zinc-blende aluminum nitride, under uniaxial strain of -1.5% in the [111] direction / PET-OMat-S (machine-learned potential) / energy relative to the unstrained structure 3.128 meV atom⁻¹ / stress along the uniaxial loading direction (positive for tension) -6.189 GPa
BiO<sub>4</sub>Y [I4<sub>1</sub>/amd] / DFT-PBEsol (remark: doubtful) / directional harmonic mean hole mass ⟨1/m<sub>h</sub>*⟩⁻¹ 1.548 m_e
Ru<sub>3</sub>V<sub>5</sub> [Cmmm] / DFT-HSE06 / atomic volume 13.0 Å³/atom
lead iodate [Pbcn] / r²SCAN+rVV10 / rms displacement of O along the a axis at 298 K 0.114 Å / O rms displacement from equilibrium along b, ⟨u_b²⟩^(1/2), at 298 K 0.120 Å / u<sub>rms</sub>,∥c(O, 298 K) 0.118 Å
cubic SrZrO<sub>3</sub>(100)/TiO<sub>2</sub>(100) [P4<sub>2</sub>/mnm] heterojunction / r²SCAN+rVV10 with HSE06 band edges / valence-band offset (SrZrO<sub>3</sub> minus TiO<sub>2</sub>) -0.56 eV / conduction-band offset (SrZrO<sub>3</sub> minus TiO<sub>2</sub>) 0.92 eV
AsGePZn [Cc], P<sub>As</sub>, in the growth regime where the defect forms most readily / r²SCAN with HSE06 band edges / defect formation energy at the valence band maximum (q = 0) 0.01 eV
NiPSr<sub>2</sub> [R3m] / r²SCAN+rVV10 / shortest Ni–P bond length 2.32 Å / shortest Sr–Ni bond length 3.08 Å / shortest Sr–P bond length 3.08 Å
CsRb3Gd4Se8 [R-3m] / DFT-PBEsol / magnetization M 1.75 μB/atom
BaKO<sub>4</sub>Sb [I4mm] / DFT-r2SCAN / pressure coefficient of the band gap dE_g/dP 71.3 meV/GPa / theoretical dE_g/d ln V -6.84 eV / theoretical dE_g^dir/d ln V -7.17 eV / bulk modulus (K) 96.0 GPa
AsBaSr [P3m1] / r²SCAN+rVV10 / distance to the convex hull 104 meV atom⁻¹ / crystal binding energy relative to isolated atoms 3.46 eV per atom / density 3.42 g/cc
BaCu<sub>4</sub>Si<sub>2</sub>Sr [P-6m2] / DFT-r2SCAN / real part of the dielectric function at 633 nm -3.6 / imaginary dielectric function ε<sub>2</sub>(633 nm) 12
AgS<sub>3</sub>Ta [Cmcm] / DFT-r2SCAN / modulus of rigidity (G) 38.7 GPa / Young's modulus of elasticity 102 GPa / negative ratio of transverse to axial strain 0.32 / density 6.86 g/cc / bulk modulus (K) 88.1 GPa / universal elastic anisotropy index 3.6; vs expt.: AgS3Ta (phase not stated): density = 6.82 g/cm³ (orthorhombic, layered)